First-principles data

r²SCAN+rVV10 with HSE06 band edges predicts that PrOCl(001)/InSb(100) (remark: 4f levels left out) has a VBO (PrOCl relative to InSb) of -3.96 eV and a CBO (PrOCl relative to InSb) of 1.84 eV.

r²SCAN+rVV10 with HSE06 band edges predicts that SbI3(10-11)/ZnF2(110) has a VBO (SbI3 relative to ZnF2) of 3.01 eV and a CBO (SbI3 relative to ZnF2) of -0.959 eV.